Calculated properties

1. tetragonal Mg6RhAg [I4/mmm]: DFT (r2SCAN) interband imaginary permittivity ε″ at 0.5 eV 62, interband imaginary permittivity ε″ at 0.75 eV 55, interband imaginary permittivity ε″ at 1 eV 38, interband imaginary permittivity ε″ at 1.25 eV 22, interband imaginary permittivity ε″ at 1.5 eV 22, interband imaginary permittivity ε″ at 2 eV 18